| formula | system | method | remark | result |
|---|---|---|---|---|
| NiBi$_{2}$ contact on ZnO(0001) | - | r2SCAN with HSE06 band edges | this method failed its lab check | φ$_{Bn}$ -0.69 eV; φ$_{Bp}$ 3.19 eV |
| amorphous Ga$_{2}$Si$_{2}$O$_{7}$/Ge heterojunction | - | r2SCAN with hybrid band edges | a learned potential made the glass; this method failed its lab check | CBO (insulator relative to the semiconductor) 2.037 eV; VBO (hole barrier) 4.182 eV |
| Hf$_{5}$Te$_{4}$(110) on a Te(10$\bar{1}$0) substrate | - | r2SCAN+rVV10 with HSE06 band edges | this method failed a lab check: a barrier's change between two metals on one substrate | φ$_{Bn}$ 0.468 eV; φ$_{Bp}$ -0.0564 eV |
| amorphous B$_{0.7}$Hf$_{0.3}$O$_{1.65}$/4H-SiC heterojunction | - | r2SCAN with hybrid band edges | a learned potential made the glass; this method failed a lab check: barrier for electrons | CBO (insulator relative to the semiconductor) 2.555 eV |
| Hf contact on N-terminated diamond(111) | - | r2SCAN with HSE06 band edges | this method failed its lab check | φ$_{Bn}$ 3.30 eV; φ$_{Bp}$ 2.00 eV |
| P_Si substitutional impurity at the Er$_{3}$Si$_{5}$(11$\bar{2}$1)∥Si(001) interface | 1.69×10¹⁴ per cm² | r2SCAN | a lone dopant may differ; an idealized interface; this method failed its lab check | electron Schottky barrier height 0.56 eV; p-type Schottky barrier height 0.22 eV |
| TaNi$_{3}$(001) on a Ge$_{2}$Sb$_{2}$Te$_{5}$(0001) substrate | - | r2SCAN+rVV10 with HSE06 band edges | this method failed a lab check: a barrier's change between two metals on one substrate | φ$_{Bn}$ 0.116 eV; φ$_{Bp}$ 0.217 eV |
| Fm-3m Ag(111) on P3121 Te(10-10) | - | r2SCAN+rVV10 with HSE06 band edges | this method failed a lab check: a barrier's change between two metals on one substrate | φ$_{Bn}$ 0.129 eV; φ$_{Bp}$ 0.282 eV |
| W$_{2}$B(001) on a GaAs(100) substrate | - | r2SCAN+rVV10 with HSE06 band edges | this method failed a lab check: a barrier's change between two metals on one substrate | φ$_{Bn}$ 1.04 eV; φ$_{Bp}$ 0.26 eV |
| W in place of Ti at the interface of C49-TiSi2(131) on Si(111) | 1.3×10¹⁴ per cm² | HSE06 | an idealized interface; the same calculation in r2SCAN failed its lab check | electron Schottky barrier height 0.86 eV; p-type Schottky barrier height 0.29 eV |
| CoSi$_{2}$(110) film on Si(110) substrate, Pt on the Co site at the interface | 1.59×10¹⁴ per cm² | r2SCAN | an idealized interface; this method failed its lab check | electron Schottky barrier height 0.32 eV; p-type Schottky barrier height 0.46 eV |
| In(101)/TiO$_{2}$(101) (anatase structure) interface | - | r2SCAN+rVV10 with HSE06 band edges | - | φ$_{Bn}$ 0.11 eV |